Task: estimate the r²SCAN result for tetragonal Mo2HfO6 (space group P4_2/mnm).
Answer: unit cell volume 212.6 Å³, number of formula units Z 2 and volume per atom 11.81 Å³

Task: estimate the DFT-LDA result for rhombohedral Al4P2AsSb (space group R3m).
Answer: cell volume V (hexagonal axes) 541.2 Å³ and number of atoms in the cell 24

Task: estimate the rigid-ion Morse (force field) result for triclinic MgCaGe4O10 (space group P1).
Answer: volume of the conventional unit cell 180.1 Å³ and number of atoms in the cell 16

Q: What does GGA-PBE give for VRu3B4 (space group P63/m)?
A: The unit cell volume (16 atoms) is 160.6 Å³ and the volume per atom is 10.04 Å³.

Task: estimate the r²SCAN result for B33 NiZr (space group Cmcm).
Answer: unit cell volume (Z = 4) 132.3 Å³ and volume per atom 16.53 Å³

Task: estimate the GGA-PBEsol result for In4GaAlN6 (space group Cm).
Answer: conventional cell volume 333.0 Å³ and number of atoms in the cell 24

Task: estimate the PET-OMAD-S (machine-learned potential) result for orthorhombic GeSi2O6 (space group C222).
Answer: cell volume (18 atoms) 264.0 Å³

Task: estimate the GGA-PBEsol result for cubic PtIrBa2Se6 (space group Fm-3m).
Answer: volume of the conventional unit cell 996.1 Å³, number of atoms in the cell 40 and volume per atom 24.90 Å³

Q: What does r²SCAN give for trigonal AlCuNiHf (space group P-3m1)?
A: The unit-cell volume is 116.8 Å³ and the number of formula units Z is 2.

Task: estimate the r²SCAN result for tetragonal TiCaN2 (space group P4/nmm).
Answer: unit cell volume (8 atoms) 107.5 Å³ and volume per atom 13.44 Å³

Task: estimate the GGA-PBE result for PdFeCoNi (space group Pmmm).
Answer: unit cell volume 49.30 Å³ and number of formula units Z 1

Q: What does DFT-LDA give for monoclinic Bi2Te3 (space group C2/m)?
A: The unit-cell volume (Z = 2) is 336.5 Å³ and the volume per atom is 33.65 Å³.

Q: What does GGA-PBEsol give for NaCuO2 (space group P4/mmm)?
A: The cell volume (4 atoms) is 44.89 Å³ and the volume per atom is 11.22 Å³.

Q: What does r²SCAN give for monoclinic RuRbF5 (space group C2/c)?
A: The cell volume is 462.0 Å³, the number of formula units Z is 4 and the volume per atom is 16.50 Å³.

Task: estimate the GGA-PBEsol result for orthorhombic CdSe (space group Cmc2_1).
Answer: unit cell volume (8 atoms) 226.0 Å³

Q: What does r²SCAN give for rhombohedral LaTlSe2 (space group R-3m)?
A: The volume of the conventional unit cell (hexagonal axes) is 388.6 Å³, the number of formula units Z is 3 and the volume per atom is 32.38 Å³.